Crystal, Symmetry, System, Functional, Result
ScGa7N8, Cm, Na interstitial (Na_i), "the study of a defect (r²SCAN, against HSE06's band edges)", "E_form (mid-gap Fermi level, growth conditions favoring the defect) 2.45 eV; formation energy of the interstitial with the Fermi level at midgap, referenced to the pure element 2.31 eV"
SnS2, Fd-3m, O interstitial (O_i), "the study of a defect (r²SCAN, against HSE06's band edges)", "E_form (mid-gap Fermi level, growth conditions favoring the defect) 1.29 eV; formation energy of the interstitial with the Fermi level at midgap, referenced to the pure element -0.78 eV"
Y3InO6, R-3, Co interstitial (Co_i), "the study of a defect (r²SCAN, against HSE06's band edges)", "E_form (mid-gap Fermi level, growth conditions favoring the defect) 2.17 eV; formation energy of the interstitial with the Fermi level at midgap, referenced to the pure element 2.17 eV"
CdZn4Te4Se, Imm2, Sb-for-Se substitution (Sb_Se), "the study of a defect (r²SCAN+rVV10, against HSE06's band edges, with one trapped carrier's self-interaction removed)", "E_form (mid-gap Fermi level, growth conditions favoring the defect) 0.49 eV; mid-gap defect formation energy minimised over sites and allowed chemical potentials 0.49 eV"
Zn2SiO4 phase II, -, Li interstitial (Li_i), "the study of a defect (r²SCAN, against HSE06's band edges)", "E_form (mid-gap Fermi level, growth conditions favoring the defect) 0.50 eV; formation energy of the interstitial with the Fermi level at midgap, referenced to the pure element -1.61 eV"
sillenite Bi12SiO20, -, Fe-for-Si substitution (Fe_Si), "the study of a defect (r²SCAN, against HSE06's band edges)", "E_form (mid-gap Fermi level, growth conditions favoring the defect) -0.05 eV"
RbNa2BiTe3, P2_13, H interstitial (H_i), "the study of a defect (r²SCAN+rVV10, against HSE06's band edges)", "E_form (mid-gap Fermi level, growth conditions favoring the defect) 1.60 eV; H⁺ interstitial formation energy at the valence band edge 0.49 eV"
AgAlSi2As4, I-4, H interstitial (H_i), "the study of a defect (r²SCAN, against HSE06's band edges)", "E_form (mid-gap Fermi level, growth conditions favoring the defect) 1.67 eV"